First-principles data

* orthorhombic Mg2WO5 (Cmcm, no. 63): PBEsol volume of the unit cell (Z = 4) 385.6 Å³
* monoclinic ordered Si0.5Ge2.5P4 (Pm, no. 6): PBE volume of the unit cell 328.1 Å³, number of atoms in the cell 14, volume per atom 23.44 Å³
* Sc2RuIn (P4/mmm): LDA+SOC volume of the unit cell 72.98 Å³, number of formula units Z 1
* trigonal TaNbAsP (P3m1, no. 156): PBE volume of the unit cell 67.17 Å³, number of atoms in the cell 4, volume per atom 16.79 Å³
* Sr3LaH9 (P3m1): r²SCAN volume of the unit cell (Z = 3) 586.2 Å³
* hexagonal BaY2Ga6 (P6/mmm, no. 191): PBE volume of the unit cell (Z = 1) 212.8 Å³
* monoclinic AgHgSe (C2/m, no. 12): r2SCAN+rVV10 volume of the unit cell (Z = 4) 294.4 Å³, volume per atom 24.53 Å³
* monoclinic TlTaO2F2 (P21/c, no. 14): r²SCAN volume of the unit cell 812.6 Å³, number of atoms in the cell 48, volume per atom 16.93 Å³
* tetragonal Ga2AlAs3 (I-4m2, no. 119): GFN1-xTB (tight binding) volume of the unit cell (12 atoms) 278.6 Å³
* hexagonal SiHBr3 (P63, no. 173): rVV10 volume of the unit cell 285.7 Å³, number of formula units Z 2
* monoclinic NbW2Mo2 (C2/m, no. 12): PBE volume of the unit cell (10 atoms) 163.4 Å³
* monoclinic RbFeCl3 (C2/c, no. 15): r2SCAN+U+rVV10 volume of the unit cell (20 atoms) 504.4 Å³, volume per atom 25.22 Å³